WC predicts that body-centered cubic lithium ((001) biaxial strain, ε = +1.6%) has a resistivity times mean free path, ρλ (in the basal plane) of 9.389 10⁻¹⁶ Ω m² and a resistivity times mean free path, ρλ (along c) of 9.262 10⁻¹⁶ Ω m².